| Crystal | Symmetry | Functional | Result |
|---|---|---|---|
| Hf2ZrN2 | R-3m, no. 166 | PBEsol+SOC | superconducting gap 0.020 meV; London penetration depth 78 nm; coherence length 3000 nm; Sommerfeld coefficient with phonon enhancement 4.9 mJ/(K² mol of formula units); states of both spins at Fermi level 0.31 per eV per atom; plasma energy 2.9 eV |
| Zr4N5 | C2/m, no. 12 | r2SCAN meta-GGA | superconducting gap 1.2 meV; gap spread 72 %; London penetration depth 92 nm; coherence length 41 nm; Sommerfeld coefficient with phonon enhancement 8.2 mJ/(K² mol of formula units); states of both spins at Fermi level 0.23 per eV per atom |
| A15 Nb3Bi | - | PBEsol+SOC | superconducting gap 0.052 meV; London penetration depth 110 nm; coherence length 910 nm; Sommerfeld coefficient with phonon enhancement 4.6 mJ/(K² mol of formula units); states of both spins at Fermi level 0.34 per eV per atom; plasma energy 2.2 eV |
| theta-CuAl2 | I4/mcm | r2SCAN meta-GGA | superconducting gap 0.065 meV; London penetration depth 27 nm; coherence length 2600 nm; Sommerfeld coefficient with phonon enhancement 3.1 mJ/(K² mol of formula units); states of both spins at Fermi level 0.31 per eV per atom; plasma energy 8.7 eV |
| W2N | P63/mmc, no. 194 | PBEsol+SOC | superconducting gap 0.20 meV; gap spread 62 %; London penetration depth 50 nm; coherence length 310 nm; Sommerfeld coefficient with phonon enhancement 5.6 mJ/(K² mol of formula units); states of both spins at Fermi level 0.53 per eV per atom |
| Hf4CN3 | Pm-3m, no. 221 | r2SCAN meta-GGA | superconducting gap 0.84 meV; gap spread 51 %; London penetration depth 34 nm; coherence length 150 nm; Sommerfeld coefficient with phonon enhancement 8.1 mJ/(K² mol of formula units); states of both spins at Fermi level 0.26 per eV per atom |
| LaPtGe2 | Cmcm | r2SCAN meta-GGA | superconducting gap 0.14 meV; gap spread 56 %; London penetration depth 55 nm; coherence length 650 nm; Sommerfeld coefficient with phonon enhancement 5.0 mJ/(K² mol of formula units); states of both spins at Fermi level 0.35 per eV per atom |
| Sc3PtAl3Ge2 | P-62m | PBEsol+SOC | superconducting gap 0.18 meV; gap spread 88 %; London penetration depth 79 nm; coherence length 270 nm; Sommerfeld coefficient with phonon enhancement 16 mJ/(K² mol of formula units); states of both spins at Fermi level 0.50 per eV per atom |
| CaF2-type PtAl2 | - | PBEsol+SOC | superconducting gap 0.041 meV; London penetration depth 31 nm; coherence length 3500 nm; Sommerfeld coefficient with phonon enhancement 3.9 mJ/(K² mol of formula units); states of both spins at Fermi level 0.40 per eV per atom; plasma energy 7.5 eV |
| NbSn2 | Fddd, no. 70 | r2SCAN meta-GGA | superconducting gap 1.2 meV; gap spread 88 %; London penetration depth 93 nm; coherence length 32 nm; Sommerfeld coefficient with phonon enhancement 8.8 mJ/(K² mol of formula units); states of both spins at Fermi level 0.52 per eV per atom |
| η-AuSn4 | Ccce, no. 68 | PBEsol+SOC | superconducting gap 0.32 meV; gap spread 25 %; London penetration depth 49 nm; coherence length 290 nm; Sommerfeld coefficient with phonon enhancement 9.0 mJ/(K² mol of formula units); states of both spins at Fermi level 0.44 per eV per atom |
| ScZr2N3 | Immm, no. 71 | r2SCAN meta-GGA | superconducting gap 0.53 meV; gap spread 54 %; London penetration depth 35 nm; coherence length 240 nm; Sommerfeld coefficient with phonon enhancement 5.4 mJ/(K² mol of formula units); states of both spins at Fermi level 0.25 per eV per atom |
| ZrPtGa | P-62c, no. 190 | r2SCAN meta-GGA | superconducting gap 0.16 meV; gap spread 22 %; London penetration depth 130 nm; coherence length 210 nm; Sommerfeld coefficient with phonon enhancement 4.1 mJ/(K² mol of formula units); states of both spins at Fermi level 0.38 per eV per atom |
| Ti4ON3 | Pm-3m, no. 221 | r2SCAN meta-GGA | superconducting gap 3.9 meV; gap spread 46 %; London penetration depth 38 nm; coherence length 16 nm; Sommerfeld coefficient with phonon enhancement 19 mJ/(K² mol of formula units); states of both spins at Fermi level 0.47 per eV per atom |
| TiOsP | P-62m | PBEsol+SOC | superconducting gap 2.1 meV; gap spread 27 %; London penetration depth 110 nm; coherence length 9.9 nm; Sommerfeld coefficient with phonon enhancement 12 mJ/(K² mol of formula units); states of both spins at Fermi level 0.79 per eV per atom |
| 1T-TiTe2 | P-3m1, no. 164 | PBEsol+SOC | superconducting gap 0.018 meV; London penetration depth 70 nm; coherence length 3800 nm; Sommerfeld coefficient with phonon enhancement 5.1 mJ/(K² mol of formula units); states of both spins at Fermi level 0.53 per eV per atom; plasma energy 3.3 eV |